Q: What does PBE+D3(BJ) give for BiTaC2 [P3m1]?
A: The unit cell volume is 137.0 Å³, the number of atoms in the cell is 8 and the volume per atom is 17.13 Å³.

Q: What does PBE give for Ba2CaZr3O9 [Amm2]?
A: The conventional cell volume (Z = 2) is 448.1 Å³.

Task: estimate the PET-MAD-S 1.6 (machine-learned potential) result for Cs₂MgBr₂Cl₂ [I4/mmm].
Answer: volume of the conventional unit cell 470.6 Å³ and number of formula units Z 2

Q: What does SevenNet-l3i5 (machine-learned potential) give for V₃Cu₂ [I4/mmm] (remark: doubtful: it relaxed to a cell whose proportions differ from the given one's by over 8%)?
A: The volume of the conventional unit cell (10 atoms) is 129.8 Å³.

Task: estimate the r2SCAN+rVV10 result for Na2CuNiCl6 [P21/c].
Answer: unit cell volume 392.6 Å³ and number of formula units Z 2

Q: What does PET-OMat-S (machine-learned potential) give for HgZn₂S₃ [C2]?
A: The volume of the conventional unit cell (12 atoms) is 245.9 Å³.

Q: What does optPBE-vdW give for BaPt2Zn2 [I4/mmm]?
A: The unit cell volume (10 atoms) is 217.7 Å³.

Q: What does r2SCAN give for rhombohedral yttrium oxychloride?
A: The cell volume (hexagonal axes, Z = 6) is 358.9 Å³ and the volume per atom is 19.94 Å³.